Within DFT-r2SCAN, In3Pt2Li3 [R3m] is found to have a ρλ product along the least favorable axis of 14.7 ×10⁻¹⁶ Ω m².
BiAg2S3 [P-1] was studied in DFT-r2SCAN, where its ρλ product along the least favorable axis equals 67.0 ×10⁻¹⁶ Ω m².